When TaWNiAl5 [Pmm2] is calculated with r²SCAN, the unit-cell volume is 117.4 Å³ and the number of atoms in the cell is 8.

When γ-CuTi-type ZrAg is calculated with LDA, the unit-cell volume (4 atoms) is 75.55 Å³ and the volume per atom is 18.89 Å³.

When Pt2Zn [Fd-3m] is calculated with LDA, the unit-cell volume is 389.2 Å³ and the number of atoms in the cell is 24.

When Ca2FeMo3O12 [I41/a] is calculated with r²SCAN, the unit-cell volume (Z = 4) is 881.3 Å³ and the volume per atom is 12.24 Å³.